First-principles data

Sr3WN4 (C2/c); r2SCAN meta-GGA; unit cell volume (96 atoms) 1817 Å³
PtNi3Si4 (Pm); PET-OMat-S (machine-learned potential); unit cell volume 103.7 Å³; number of atoms in the cell 8
AlGa3Te4 (Pm-3m); DFT (PBEsol); conventional cell volume 193.9 Å³; number of formula units Z 1
Ir3Sn2Pb (R32); DFT (PBEsol); volume of the conventional unit cell (hexagonal axes) 709.3 Å³; number of atoms in the cell 36
CoRh (Pnma); r2SCAN meta-GGA; unit cell volume 100.7 Å³; number of formula units Z 4; volume per atom 12.59 Å³
Al3PSb2 (P3m1); r2SCAN meta-GGA; cell volume (12 atoms) 315.7 Å³
VFeGe (P-62m); DFT (PBEsol); cell volume V (Z = 3) 113.3 Å³
LiMn2Ir4Ga (R-3m); r2SCAN meta-GGA; volume of the conventional unit cell (hexagonal axes) 319.2 Å³; number of formula units Z 3
SrLa2ZrO6 (P21/c); DFT (PBEsol); unit cell volume (20 atoms) 311.2 Å³; volume per atom 15.56 Å³
Ag2TlBiCl6 (R3); DFT (PBEsol); unit cell volume (hexagonal axes, Z = 3) 814.6 Å³; volume per atom 27.15 Å³
Nb2Ge (I4/mmm); DFT (PBEsol); unit cell volume 100.2 Å³; number of formula units Z 2
Cs2Na3LiAsP (Pm); WC; unit cell volume 243.5 Å³; number of formula units Z 1
Fr4RbBr5 (Immm); r2SCAN meta-GGA; unit cell volume 1000 Å³; number of atoms in the cell 20
KMgBi (P4/nmm); DFT (PBE); unit cell volume (6 atoms) 207.1 Å³
BaNiSnGe2 (I4mm); r2SCAN meta-GGA; volume of the unit cell 221.2 Å³; number of formula units Z 2; volume per atom 22.12 Å³
RbNaMg2P2 (P4mm); TPSS; unit cell volume 153.4 Å³; number of formula units Z 1
Rb2NaTlCl6 (P21/c); r2SCAN+rVV10; volume of the unit cell (Z = 2) 566.4 Å³; volume per atom 28.32 Å³
In4Al2P3As3 (P3m1); DFT (PBEsol); unit cell volume 299.5 Å³; number of atoms in the cell 12; volume per atom 24.96 Å³
LaY3Zr4O14 (R-3m); r2SCAN meta-GGA; cell volume (hexagonal axes) 888.1 Å³; number of atoms in the cell 66; volume per atom 13.46 Å³
Fe4CoPd6Pt7 (Pmm2); r2SCAN meta-GGA; cell volume (Z = 1) 258.8 Å³; volume per atom 14.38 Å³
Y6Sb3Te2Se (C2/m); MACE-MPA-0 (machine-learned potential); cell volume (24 atoms) 690.2 Å³
Zr2ZnO (Cmcm); MACE-MPA-0 (machine-learned potential); unit cell volume (Z = 4) 253.7 Å³; volume per atom 15.86 Å³
AuBiAs (P213); r2SCAN meta-GGA; cell volume (12 atoms) 288.8 Å³
Hf3Rh2In3 (P-62m); DFT (PBEsol); unit cell volume 153.0 Å³; number of formula units Z 1